| compound | symmetry | functional | result |
|---|---|---|---|
| Cd3SbBr3 | Pm-3m, no. 221 | WC | volume of the conventional unit cell 192.0 Å³; number of formula units Z 1 |
| VGa3 | I4/mmm, no. 139 | PBEsol | volume of the conventional unit cell (Z = 2) 113.8 Å³ |
| ThGa2C | R-3m | MACE-MPA-0 (machine-learned potential) | volume of the conventional unit cell (hexagonal axes, Z = 9) 681.4 Å³ |
| Y2Ga2Ge2N | I4/mmm, no. 139 | PET-OMat-S (machine-learned potential) | volume of the conventional unit cell 266.2 Å³; number of atoms in the cell 14 |
| Cu2GeTeSe2 | Cmc2_1, no. 36 | HSEsol | volume of the conventional unit cell 543.1 Å³; number of atoms in the cell 24; volume per atom 22.63 Å³ |
| LaScNi4 | P6/mmm, no. 191 | PET-OMat-S (machine-learned potential) | volume of the conventional unit cell (6 atoms) 101.5 Å³ |
| Mg2MnPd6 | Pnma, no. 62 | r²SCAN | volume of the conventional unit cell (36 atoms) 545.8 Å³; volume per atom 15.16 Å³ |
| Ba2Bi2S5 | C2/m, no. 12 | r²SCAN | volume of the conventional unit cell (18 atoms) 546.3 Å³ |
| Zr3SnO8 | P1, no. 1 | r²SCAN | volume of the conventional unit cell (12 atoms) 142.3 Å³ |
| HgS | P63mc | PBE | volume of the conventional unit cell 324.1 Å³; number of atoms in the cell 12; volume per atom 27.01 Å³ |
| Sr3NiNb2O9 | P-3m1, no. 164 | r²SCAN+U | volume of the conventional unit cell (15 atoms) 191.5 Å³; volume per atom 12.77 Å³ |
| Y11In6Ge4 | I4/mmm, no. 139 | r²SCAN | volume of the conventional unit cell (84 atoms) 2160 Å³ |
| Ti2Fe2RhIrAl2 | P-4m2, no. 115 | r²SCAN | volume of the conventional unit cell 104.6 Å³; number of formula units Z 1; volume per atom 13.07 Å³ |
| chalcopyrite BeCN2 | I-42d | LDA | volume of the conventional unit cell 95.21 Å³; number of atoms in the cell 16 |
| scheelite HfGeO4 | - | PBEsol | volume of the conventional unit cell (Z = 4) 248.2 Å³ |
| Sc2CrBe3 | P6_3/mmc, no. 194 | r²SCAN | volume of the conventional unit cell 170.8 Å³; number of atoms in the cell 12 |
| CdHg3Se4 | R3m, no. 160 | LAK | volume of the conventional unit cell (hexagonal axes, 24 atoms) 749.1 Å³ |
| HfCuSi | Pnma, no. 62 | r²SCAN | volume of the conventional unit cell (12 atoms) 179.3 Å³ |
| Si2Te3 | P-31m | r²SCAN+rVV10 | volume of the conventional unit cell 282.9 Å³; number of atoms in the cell 10 |
| Ca8La8Fe8Sn7RuO48 | P1, no. 1 | r²SCAN+U | volume of the conventional unit cell (Z = 1) 988.8 Å³ |
| Cr2Ta2C3 | C2/m | MACE-MPA-0 (machine-learned potential) | volume of the conventional unit cell (Z = 2) 148.0 Å³ |
| ZrAuGe2 | P4/mmm, no. 123 | PET-MAD-S 1.6 (machine-learned potential) | volume of the conventional unit cell 71.38 Å³; number of atoms in the cell 4 |
| NaGaO2 | R-3m, no. 166 | HSE06 | volume of the conventional unit cell (hexagonal axes) 122.8 Å³; number of formula units Z 3; volume per atom 10.24 Å³ |
| AlB5N5Sb | Cm, no. 8 | PBE+D3(BJ) | volume of the conventional unit cell (Z = 2) 321.6 Å³ |
| Na3Mn2O5 | P-1, no. 2 | r²SCAN+U | volume of the conventional unit cell 208.0 Å³; number of atoms in the cell 20 |
| HgInI | F-43m, no. 216 | r²SCAN | volume of the conventional unit cell (Z = 4) 488.2 Å³ |
| Ti3Sn | Pm-3m, no. 221 | LDA | volume of the conventional unit cell (Z = 1) 67.33 Å³ |
| AlB3N2P2 | Pmm2, no. 25 | r²SCAN | volume of the conventional unit cell (8 atoms) 94.06 Å³; volume per atom 11.76 Å³ |
| In2Te2S | Imm2 | r²SCAN | volume of the conventional unit cell 340.6 Å³; number of atoms in the cell 10; volume per atom 34.06 Å³ |
| V2WMoTe8 | P3m1 | rev-vdW-DF2 | volume of the conventional unit cell 302.8 Å³; number of atoms in the cell 12 |
| Nb3Co2Cu | P-3m1 | r²SCAN+rVV10 | volume of the conventional unit cell (6 atoms) 84.45 Å³ |
| Sc4Ru | I4/m, no. 87 | r²SCAN | volume of the conventional unit cell (Z = 2) 216.6 Å³ |